First-principles data

[r²SCAN+rVV10] theta-Al2O3 [C2/m]: enthalpy of formation = -3.34 eV atom⁻¹ [experiment: Al2O3 (α, R-3c): formation enthalpy -400.4 kcal/mol (298.16 K)]
[r2SCAN] B4Ir4Sm [P4_2/n]: N(EF) = 0.25 per eV per atom
[r2SCAN] C3N3OTl [C2/c]: mean Bader charge on thallium atoms = 0.83 e, mean Bader charge on carbon atoms = 0.87 e, mean Bader charge on oxygen atoms = -0.59 e, mean Bader charge on nitrogen atoms = -0.95 e
[PBEsol] B2Cr5Si [I4/mcm]: mass per unit volume = 6.54 g/cm^3, decomposition energy ΔEd (compound minus competing phases) = 58 meV atom⁻¹, density of states at the Fermi level = 0.98 per eV per atom
[LDA] BaI6InSrTl [R3]: electron band mass = 0.84 m0
[r2SCAN] α-PTa3: imaginary part of the dielectric constant due to interband transitions at 3 eV = 18, imaginary part of the dielectric constant due to interband transitions at 5 eV = 12
[r2SCAN] AlF5Sr [P2_12_12_1]: energy separation ΔE to the next valence band = 0.00 eV
[r²SCAN+rVV10] Al2H4O9Si2 [Cc], (0 1 0) slab, outermost layer SiO (out of AlSiO2H), subsurface O, O, H, AlOH (out of AlSiO2H) and SiO2, from the bulk band edges: surface ionisation energy = 8.22 eV